| Crystal | Symmetry | Method | Onset of direct absorption at 1 per μm [eV] | Calculated onset above band gap [eV] | Onset of direct absorption at 10 per μm [eV] | Direct absorption at 589 nm [per μm] | Efficiency of an ideal solar cell 0.5 μm thick by direct absorption [%] |
|---|---|---|---|---|---|---|---|
| Mg30CdZnO32 | P4/mmm | r²SCAN shifted to the HSE06 gap | 6.13 | 0.40 | 6.61 | 0.00 | 0.0 |
| monoclinic RbCuF4 | P2_1/c | r²SCAN shifted to the HSE06 gap | 3.31 | 0.23 | 3.31 | 0.00 | 2.0 |
| TeSO5 | P-1 | r²SCAN+rVV10 shifted to the HSE06 gap | 5.04 | 0.08 | 5.15 | 0.00 | 0.0 |
| C36H30Cl4O2P2Ti | P-1 | r²SCAN+rVV10 shifted to the HSE06 gap | 3.75 | 0.12 | 3.89 | 0.00 | 0.4 |